{"formula": "P63/mmc NiSb(10-11) on Fm-3m PaAs(100)", "xc": "r²SCAN+rVV10", "work per unit area to separate the interface into two free surfaces [J/m2]": 2.18, "d_min (film–substrate) [Å]": 2.47, "contact potential difference Φ(NiSb) − Φ(PaAs) [eV]": 1.22}